With an independent-particle absorption spectrum with spin-orbit coupling (r2SCAN, with HSE06's shift), we obtain for ThTe$_{2}$I$_{2}$ (C2/m) (gap: HSE06, wavelength: 589, thickness: 500) a theoretical optical absorption edge minus bandgap (with SOC) of 0.49 eV, a refractive index at 589 nm including spin-orbit coupling of 2.81 and a birefringence at 589 nm with SOC of 0.721.